Q: What does r²SCAN+U give for FeCuAg₂O₄ (space group C2/m, no. 12)?
A: The heat of formation is -0.8 eV per atom.